crystal, symmetry, case, theory, largest ratio of power factor to scattering time at 300 K [×10¹⁰ W/(m K² s)], largest ratio of power factor to scattering time at 600 K [×10¹⁰ W/(m K² s)], largest ratio of power factor to scattering time at 900 K [×10¹⁰ W/(m K² s)]
tetragonal Ba5PtSe4 (barium platinum selenide), I4/mmm, electron transport, HSE06 with spin–orbit coupling, 7.7, 14, 20